Computed values

With DFT-r2SCAN, we obtain for hexagonal Sc$_{3}$Ag$_{3}$Au$_{2}$ (space group P$\bar{6}$2m) a density of states at the Fermi level with spin-orbit coupling of 0.50 per eV per atom.

Calculations on rhombohedral Ta$_{2}$Ga$_{4}$C$_{5}$ (space group R$\bar{3}$m) with DFT-r2SCAN yield a formation enthalpy of 0.10 eV per atom.

With DFT-r2SCAN, we obtain for Ta2Ga2Al (space group C2/c) a minimum Ga–Al interatomic distance of 2.51 angstrom, a nearest-neighbour spacing d(Ga–Ga) of 2.51 angstrom and a minimum Ta–Ga interatomic distance of 2.71 angstrom.

Calculations on P-3m1 Nd2O2Se(0001) on R-3m BaNiF6(11-20) with r2SCAN+rVV10 yield a work per unit area to separate the interface into two free surfaces of 1.28 J m⁻², a minimum interfacial distance of 1.84 angstrom and a potential step due to the interface dipole of -2.18 eV.

With DFT-PBEsol, we obtain for CsGaAsH (space group P3m1) a m$_{e}$* of 0.08 m_0.

Calculations on Ta$_{2}$Se/ZrNCl monolayer with r2SCAN+rVV10 yield an unrelaxed work of separation W$_{sep}$ of 0.311 J m⁻², an interlayer distance of 3.26 angstrom, a work function Φ of the contact of 3.76 eV and an E$_{vac}$(with sheet) − E$_{vac}$(without sheet) of 0.983 eV.

With DFT-r2SCAN, we obtain for rhombohedral Ba$_{3}$Sc$_{4}$O$_{9}$ (space group R$\bar{3}$m) an incompressibility of 131 GPa.

With HISS, we obtain for hexagonal ordered Ba$_{0.75}$Sr$_{0.25}$GaSi (space group P$\bar{6}$m2) a calculated electronic band gap of 0.00 eV.

With DFT-r2SCAN, we obtain for hexagonal zinc(II) sulfide (space group P6$_{3}$mc) a first-order pressure coefficient of the electronic gap of 58.5 meV/GPa, a calculated hydrostatic deformation potential of the gap (dE_g/dlnV) of -4.60 eV, a calculated dE_g^dir/d ln V of -4.60 eV and a bulk modulus B of 78.6 GPa. In experiments on ZnS (phase not stated), the pressure slope of the gap is 57 meV/GPa (direct gap) and the bulk modulus is 80.41 GPa (273 K).

With DFT-r2SCAN, we obtain for rhombohedral EuCu$_{4}$As$_{2}$ (space group R$\bar{3}$m) a bulk elastic modulus of 91 GPa.

Calculations on IrPdCuAl (space group F-43m) with HSEsol yield a density of states within about 0.2 eV of the Fermi energy of 0.272 states/eV per atom and a mean Fermi velocity ⟨v$_{F}$⟩ of 7.384 10⁵ m/s.

Calculations on tetragonal Cs3F7Ru (space group P4/mbm) with r2SCAN shifted to the HSE06 gap yield a zero-frequency electronic refractive index of 1.56, an optical dielectric constant of 2.45, a refractive index at 589 nm of 1.58, a long-wavelength birefringence of 0.007, a 589 nm birefringence of 0.007 and a direct absorption edge (α = 1 μm⁻¹) of 6.08 eV.